With DFT-PBEsol, we obtain for SrRu2SiP in I4mm a unit cell volume of 173.4 Å³, a number of formula units Z of 2 and a volume per atom of 17.34 Å³.